LaRh₆AlGe₃ in P-6m2; DFT-r2SCAN; volume of the conventional unit cell (11 atoms) 172.4 Å³; volume per atom 15.67 Å³
NiIr3Sb8 in P2/m; DFT-r2SCAN; volume of the unit cell 268.6 Å³; number of formula units Z 1; volume per atom 22.38 Å³
CrB-type ZrNi; r2SCAN+rVV10; cell volume V 131.1 Å³; number of atoms in the cell 8; volume per atom 16.39 Å³
Ra2IBrF2 in P4/nmm; DFT-r2SCAN; unit cell volume 354.8 Å³; number of atoms in the cell 12
MgCu₂S₂ in P-4m2; DFT (LDA); conventional cell volume (5 atoms) 81.17 Å³
TaMoCo₄Al₂ in P4/mmm; OFR2; conventional cell volume 100.6 Å³; number of atoms in the cell 8
Li₈GdAg in P4mm; DFT-r2SCAN; cell volume V (20 atoms) 432.2 Å³
Sr₂CuGaO₃S in P4/nmm; SevenNet-l3i5 (machine-learned potential); volume of the unit cell (16 atoms) 241.3 Å³; volume per atom 15.08 Å³
CeAuGe in P6₃/mmc; DFT-r2SCAN; cell volume V (Z = 2) 140.0 Å³
Ca₂HgO₃ in Immm; DFT-r2SCAN; volume of the unit cell 167.2 Å³; number of formula units Z 2; volume per atom 13.94 Å³
B2 MgAu in Pm-3m; DFT-r2SCAN; unit cell volume (Z = 1) 35.00 Å³
EuIrGe3 in I4mm; DFT-HSE06; cell volume V 198.3 Å³; number of formula units Z 2